First-principles data

| formula | symmetry | case | expt. | method | result |
|---|---|---|---|---|---|
| YThP2 | R-3m | - | - | PBEsol, quasi-harmonic to first order, at constant pressure | molar heat capacity C$_{p}$ at 300 K using the PBEsol functional 93.6 J/(mol K) |
| Bi$_{4}$Re$_{2}$O$_{13}$ | #4 | - | - | a learned potential, harmonic, at constant volume, on a structure that the potential relaxed and DFT didn't | harmonic heat capacity at 298 K by a learned potential 369 J/(mol K) |
| ferroelectric lithium metatantalate (LiTaO3) | #161 | - | linear thermal expansion coefficient = 15.4 10⁻⁶/K (single crystal, in the basal plane, 298 K, Y axis, linear term of polynomial fit, 25 C reference, X-ray diffraction), linear thermal expansion coefficient = 16.1 10⁻⁶/K (single crystal, in the basal plane, 298 K), linear thermal expansion coefficient = 4.1 10⁻⁶/K (single crystal, along c), heat capacity = 102 J/(mol K) (single crystal), standard entropy = 90 J/(mol K) (hexagonal, 298 K) | PET-OMAD-S (machine-learned potential) | average linear thermal expansion coefficient at 300 K 11.15 10⁻⁶/K; linear thermal expansion coefficient perpendicular to the c axis at 300 K 19.74 10⁻⁶/K; linear thermal expansivity along c at 300 K -6.046 10⁻⁶/K; mode-averaged Grüneisen parameter at T = 300 K 1.370; heat capacity at constant pressure (300 K) 96.70 J/(mol K); standard entropy at 298.15 K 92.25 J/(mol K) |
| CuBe$_{2}$InTe$_{4}$ | #82 | - | - | a learned potential, harmonic, on a structure that the potential relaxed and DFT didn't | edge ratio ν$_{high}$/ν$_{low}$ of the lowest-lying vibrational band gap predicted by an ML potential (1 for a gapless spectrum) 2.16; zero-point energy from a machine-learned potential 37.4 meV/atom; S$_{vib}$ (298 K, MLIP) 273.6 J/(mol K) |
| Ca3CoAlO6 | R-3c | element: Ca | - | a learned potential, harmonic, on a structure that the potential relaxed and DFT didn't | edge ratio ν$_{high}$/ν$_{low}$ of the lowest-lying vibrational band gap predicted by an ML potential (1 for a gapless spectrum) 1; zero-point energy from a machine-learned potential 70.3 meV/atom; S$_{vib}$ (298 K, MLIP) 178 J/(mol K); average vibrational frequency of Ca from a machine-learning potential 240 cm^-1; one-dimensional root-mean-square displacement of calcium at 298 K (MLIP) 0.068 Å |
| niobium monophosphide (NbP) | #187 | - | - | DFT-PBEsol | lowest q = 0 optical phonon frequency ν$_{opt}$ (minus sign if imaginary) 344.3 cm^-1; average linear thermal expansion coefficient at 300 K 5.213 10⁻⁶/K; mode-averaged Grüneisen parameter at T = 300 K 1.322; heat capacity at constant pressure (300 K) 43.34 J/(mol K); standard entropy at 298.15 K 42.88 J/(mol K) |
| chalcopyrite zinc germanium diarsenide (ZnGeAs2) | - | - | standard entropy = 150.7 J/(mol K) | DFT-PBEsol | lowest q = 0 optical phonon frequency ν$_{opt}$ (minus sign if imaginary) 66.43 cm^-1; average linear thermal expansion coefficient at 300 K 6.133 10⁻⁶/K; mode-averaged Grüneisen parameter at T = 300 K 0.728; heat capacity at constant pressure (300 K) 93.60 J/(mol K); standard entropy at 298.15 K 135.68 J/(mol K) |
| Ta$_{4}$N$_{5}$ | #87 | - | - | r2SCAN, harmonic, at constant volume | harmonic vibrational heat capacity at 298 K calculated with r2SCAN 166.5 J/(mol K) |
| Sn3WO8 | Immm | - | - | PET-OMAD-S (machine-learned potential) | average linear thermal expansion coefficient at 300 K 13.16 10⁻⁶/K; mode-averaged Grüneisen parameter at T = 300 K 2.033; heat capacity at constant pressure (300 K) 247.2 J/(mol K); standard entropy at 298.15 K 252.2 J/(mol K) |
| Sr3CaO4 | Pm-3m | - | - | r2SCAN+rVV10, harmonic, at constant volume | harmonic vibrational heat capacity at 298 K calculated with r2SCAN 176.8 J/(mol K) |
| Mg$_{4}$AgAu$_{3}$Sb$_{4}$ | #215 | - | - | DFT-PBEsol | average linear thermal expansion coefficient at 300 K 14.56 10⁻⁶/K; mode-averaged Grüneisen parameter at T = 300 K 1.862; heat capacity at constant pressure (300 K) 295.9 J/(mol K); standard entropy at 298.15 K 474.5 J/(mol K) |
| HgTl3Bi | I4mm | - | - | PBEsol, quasi-harmonic to first order, at constant pressure, with the electrons' part, if any | molar heat capacity C$_{p}$ at 300 K using the PBEsol functional 136.0 J/(mol K) |
| NiAl$_{2}$ | #164 | - | - | DFT-PBEsol | standard entropy at 298.15 K 77.04 J/(mol K) |
| Cd$_{2}$ZnTe$_{3}$ | #119 | - | - | PET-OMAD-S (machine-learned potential) | lowest q = 0 optical phonon frequency ν$_{opt}$ (minus sign if imaginary) 37.83 cm^-1; average linear thermal expansion coefficient at 300 K 4.928 10⁻⁶/K; mode-averaged Grüneisen parameter at T = 300 K 0.500; heat capacity at constant pressure (300 K) 145.86 J/(mol K); standard entropy at 298.15 K 271.20 J/(mol K) |
| Cu3Sc2GaO6 | C2/m | - | - | DFT-PBEsol | average ε$_{∞}$ 6.102; average linear thermal expansion coefficient at 300 K 3.091 10⁻⁶/K; mode-averaged Grüneisen parameter at T = 300 K 0.490; heat capacity at constant pressure (300 K) 237.0 J/(mol K); standard entropy at 298.15 K 268.2 J/(mol K); mean long-wavelength refractive index 2.470 |
| Li$_{2}$LaIn | #225 | - | - | r2SCAN, quasi-harmonic to first order, at constant pressure, with the electrons' part, if any | C$_{P}$ (r²SCAN, T = 300 K) 94.4 J/(mol K) |
| Li2GeN2 | P-3m1 | - | - | PBEsol, harmonic | ratio of upper to lower edge frequency of the lowest phonon band gap (PBEsol, 1 if no gap) 1; ZPE (PBEsol) 80.6 meV/atom; S$_{vib}$ (298 K, PBEsol) 68.5 J/(mol K) |
| sodium magnesium trifluoride (NaMgF3) | #161 | - | - | a learned potential, harmonic, at constant volume, on a structure that the potential relaxed and DFT didn't | harmonic heat capacity at 298 K by a learned potential 104.5 J/(mol K) |
| Föppl-structure dilithium peroxide | - | - | standard entropy = 13.5 cal/(mol K) for Li2O2 (hexagonal) | DFT-PBEsol | standard entropy at 298.15 K 1.809 k_B per atom |
| ZnBe2Br6 | Pmm2 | - | - | r2SCAN+rVV10, harmonic | upper bound over lower bound of the lowest forbidden phonon frequency range (DFT-r2SCAN, 1 if there is none) 1.1; r2SCAN ZPE 36.2 meV/atom; r²SCAN-calculated S$_{vib}$ at 298 K 318.6 J/(mol K); harmonic vibrational heat capacity at 298 K calculated with r2SCAN 202.5 J/(mol K) |
| aluminium (Al) | #225 | at 12 GPa | Al (Fm-3m) at ambient pressure: linear thermal expansion coefficient = 25 10⁻⁶/K (at STP), Grüneisen parameter = 2.09 (standard conditions), heat capacity = 24.8 J/(mol K) (300 K), standard entropy = 6.769 cal/(mol K) (298.1 K, low-temperature calorimetry) | DFT-PBEsol | average linear thermal expansion coefficient at 300 K 10.89 10⁻⁶/K; mode-averaged Grüneisen parameter at T = 300 K 1.727; heat capacity at constant pressure (300 K) 22.29 J/(mol K); standard entropy at 298.15 K 22.01 J/(mol K) |
| lanthanum monoiodide (LaI) | #194 | - | - | PBEsol, quasi-harmonic to first order, at constant pressure | molar heat capacity C$_{p}$ at 300 K using the PBEsol functional 51.0 J/(mol K) |
| BaMg$_{2}$SbAs | #12 | - | - | PET-OMAD-S (machine-learned potential) | average linear thermal expansion coefficient at 300 K 14.78 10⁻⁶/K; mode-averaged Grüneisen parameter at T = 300 K 1.338; heat capacity at constant pressure (300 K) 120.85 J/(mol K); standard entropy at 298.15 K 187.45 J/(mol K) |
| Co$_{3}$RuAl$_{4}$ | #229 | - | - | DFT-PBEsol | average linear thermal expansion coefficient at 300 K 8.567 10⁻⁶/K; mode-averaged Grüneisen parameter at T = 300 K 1.681; heat capacity at constant pressure (300 K) 176.56 J/(mol K); standard entropy at 298.15 K 175.44 J/(mol K) |